Task: estimate the PBE0 result for Hf on Si's site next to Mg on Si's site in alpha-quartz SiO2 in P3221.
Answer: pair binding energy for (Hf_Si-Mg_Si)′ from Hf_Si^{×} + Mg_Si′ (energy released on pairing) 0.56 eV and pair binding energy for (Hf_Si-Mg_Si)′′ from Hf_Si^{×} + Mg_Si′′ (energy released on pairing) -0.05 eV

Task: estimate the r²SCAN result for Al2GeO4F2 in Pnma, no. 62.
Answer: size of the Ge NMR quadrupolar coupling CQ 9.31 MHz, frequency of the uppermost Ge NQR line 1.54 MHz, electric field gradient (EFG) Vzz at fluorine nuclei 10.5 ×10²¹ V/m² and asymmetry parameter η of the F EFG tensor 0.12

Task: estimate the r²SCAN result for a (100) slab of TaW8Mo3 in C2/m, no. 12 (WMo termination above 2 W).
Answer: vacuum work function 3.91 eV

Task: estimate the r2SCAN+rVV10 with HSE06 band edges result for Cmcm CsCuO(100) on R-3c Al2O3(01-12).
Answer: valence band offset ΔEv (positive if lower in Al2O3) 2.09 eV and conduction band offset ΔEc (positive if lower in Al2O3) -3.92 eV